* monoclinic Ag2 F2 Nb2 O8 W1 (Pc): r²SCAN volume of the unit cell (30 atoms) 376.5 Å³
* orthorhombic As1 Au1 Ca1 (Cmc21): GGA-PBEsol volume of the unit cell 259.7 Å³, number of formula units Z 4
* La4Pb (I4/m): r²SCAN+rVV10 volume of the unit cell (Z = 2) 328.6 Å³, volume per atom 32.86 Å³
* monoclinic Ag2 Cd1 S3 Si1 Te1 (Cm): PET-MAD-S 1.6 (machine-learned potential) volume of the unit cell 385.1 Å³, number of formula units Z 2